Calculated properties

Ni2In-type F$_{2}$Sr / r2SCAN+SOC / energy separation of the spin-split valence bands: 0.00 meV / α (VB spin splitting): 0.00 eV Å / SOC-induced conduction-band spin splitting: 0.00 meV / linear spin-splitting coefficient of the conduction band: 0.00 eV Å
ordered K$_{2}$AgAs$_{0.5}$P$_{0.5}$ (#38) / r2SCAN+SOC / energy separation of the spin-split valence bands: 0.00 meV / SOC-induced conduction-band spin splitting: 0.00 meV
O$_{2}$Zr (#29) / r2SCAN+SOC / energy separation of the spin-split valence bands: 0.00 meV / SOC-induced conduction-band spin splitting: 31 meV
FeNb$_{2}$PdSn$_{2}$ (#122) / r2SCAN+SOC / energy separation of the spin-split valence bands: 12 meV / SOC-induced conduction-band spin splitting: 0.00 meV
Na4ScSbO6 (C2) / r2SCAN+SOC / energy separation of the spin-split valence bands: 3 meV / SOC-induced conduction-band spin splitting: 0.00 meV
(C$_{8}$H$_{14}$N$_{2}$)Br$_{2}$ (#2) / r2SCAN+SOC / energy separation of the spin-split valence bands: 0.00 meV / α (VB spin splitting): 0.00 eV Å / SOC-induced conduction-band spin splitting: 0.00 meV / linear spin-splitting coefficient of the conduction band: 0.00 eV Å
O$_{6}$RbScSe$_{2}$ (#186) / r2SCAN+SOC / energy separation of the spin-split valence bands: 1 meV / SOC-induced conduction-band spin splitting: 0.00 meV
Sc2(SeO3)(SeO4)(TeO3) (P21/c) / r2SCAN+SOC / energy separation of the spin-split valence bands: 0.00 meV / α (VB spin splitting): 0.00 eV Å / SOC-induced conduction-band spin splitting: 0.00 meV / linear spin-splitting coefficient of the conduction band: 0.00 eV Å
CdCl$_{3}$Tl (#62) / r2SCAN+SOC / energy separation of the spin-split valence bands: 0.00 meV / α (VB spin splitting): 0.00 eV Å / SOC-induced conduction-band spin splitting: 0.00 meV / linear spin-splitting coefficient of the conduction band: 0.00 eV Å
Br$_{2}$MoO$_{2}$ (#9) / r2SCAN+SOC / energy separation of the spin-split valence bands: 34 meV / α (VB spin splitting): 0.26 eV Å / SOC-induced conduction-band spin splitting: 31 meV / linear spin-splitting coefficient of the conduction band: 0.24 eV Å
AuCsH$_{3}$K (#194) / r2SCAN+SOC / energy separation of the spin-split valence bands: 0.00 meV / α (VB spin splitting): 0.00 eV Å / SOC-induced conduction-band spin splitting: 0.00 meV / linear spin-splitting coefficient of the conduction band: 0.00 eV Å
F$_{6}$PdRaSr (#41) / r2SCAN+SOC / energy separation of the spin-split valence bands: 1 meV / SOC-induced conduction-band spin splitting: 5 meV